Computed values

According to HSE, double perovskite Ba2CaTeO6 has a volume of 15 Å^3/atom.